Computed values

formula, space group, method, result
In4N3P, Cc, PET-MAD-S 1.6 (machine-learned potential), volume of the conventional unit cell (32 atoms) 566.3 Å³
La2AgAlTe5, Cmc21, r²SCAN+rVV10, volume of the conventional unit cell 1093 Å³; number of atoms in the cell 36
HfMoC2, P4/mmm, DFT (PBEsol), volume of the conventional unit cell (Z = 1) 44.30 Å³
BaMnAm2S5, I4/mcm, DFT (r2SCAN), volume of the conventional unit cell (36 atoms) 841.0 Å³; volume per atom 23.36 Å³